First-principles data

compound  symmetry  functional  net magnetization [μB per atom]
Re₃Ni₃B₂P  P-62m  DFT-r2SCAN  0.00